Compound & Space group & System & Functional & Remark & Result \\
\hline
CaF2 & Fm-3m & vacancy of Ca next to interstitial H & HSE06 & v_Ca–H_i(-3) may not be converged; shallow levels aren't counted & q_min (most negative stable charge) -3 e \\
Nb3Mn5Co3Zn & P3m1 & +1.5% uniaxial strain along [0001] & optB88-vdW & - & density of states within about 0.4 eV of the Fermi energy 1.192 states/eV per atom; spin polarization ratio near the Fermi energy -3.47 %; max. atomic spin moment ms 0.693 Bohr magnetons \\
intermetallic La₆AgIn & I4/mmm & - & r2SCAN & - & L* 87; CIELAB red-green coordinate a* -3; b* 4; CIELAB chroma C* 5 \\
intermetallic Ti₂Mn₃Fe & P6₃/mmc & - & r2SCAN & - & net magnetic moment μ 0.00 μ_B/atom \\
potassium thallium neptunium chloride K₂TlNpCl₆ & P2₁/c & - & r2SCAN+U & - & Np local moment 3.70 Bohr magnetons \\
sodium gold thorium telluride NaAuThTe₃ & Cmcm & - & r2SCAN+rVV10 & - & Bader volume averaged over Na sites 10.9 Å³; Bader volume averaged over Au sites 26.2 Å³; Bader volume averaged over Th sites 23.0 Å³; Bader volume averaged over Te sites 41.4 Å³ \\
barium silver antimonide Ba₂AgSb & R3m & - & LDA & - & min. optical phonon freq. at Γ (imag. as negative) 60.76 cm⁻¹ \\
Cu₂S₃Si & Cmc2₁ & - & r2SCAN & - & average volume per atom 17.4 Å³/atom \\
CsGeRbSSe₂ & C2/m & - & r2SCAN+rVV10 & - & hole effective mass along b 1.4 m₀; hole effective mass at 5° from the normal to the ab plane 2.9 m₀; valence-band hole effective mass at an angle of 5° to a 7.2 m₀ \\
copper scandium oxide CuSc₃O₅ & Pbam & element: Cu & harmonic phonons in HSE06 (as a correction to r2SCAN's) & - & HSE06 frequency of the softest zone-centre optic mode (negative when imaginary) 58 cm⁻¹; HSE06 highest zone-center phonon frequency without the non-analytical correction 702 cm⁻¹; lowest phonon frequency at cell-doubling wavevectors (HSE06, negative if imaginary) 39 cm⁻¹; largest imaginary phonon frequency (HSE06, given as negative, 0 if none) 0 cm⁻¹; HSE06 maximum phonon frequency ω_max 710 cm⁻¹; first moment of the normalized HSE06 phonon DOS 344 cm⁻¹ \\
intermetallic Sc₂ZrRu₂ & Cmmm & - & r2SCAN & - & size of the Zr NMR quadrupolar coupling CQ 12.4 MHz; highest zero-field quadrupole resonance frequency of the Zr nuclei 3.70 MHz; EFG tensor eigenvalue Vzz for Ru 4.50 ×10²¹ V/m²; quadrupole asymmetry parameter for ruthenium 0.33; size of the Ru NMR quadrupolar coupling CQ 50.0 MHz; highest zero-field quadrupole resonance frequency of the Ru nuclei 14.7 MHz \\
magnesium orthovanadate & Cmce & - & the RPA on the bulk modulus (on r2SCAN's orbitals) & - & B0 (RPA) 116 GPa \\
barium nitridoborate & P2₁2₁2₁ & - & r2SCAN & - & me* 1.20 m₀ \\
barium antimonide BaSb & Pbca & - & r2SCAN+rVV10 & - & calculated band-gap energy 0.74 eV \\
intermetallic Nb₃Ir & Pm3̄n & Si incorporated on the Ir sublattice (Si(Ir)), 1/8 substitution & r2SCAN & - & density of states within about 0.4 eV of the Fermi energy 0.679 states/eV per atom \\
strontium platinum gallium arsenide Sr₂Pt₄Ga₃As & P4̄m2 & - & r2SCAN & - & hyperbolic window width 0.00 eV; avg. Im ε_inter for λ from 800 to 2500 nm 37 \\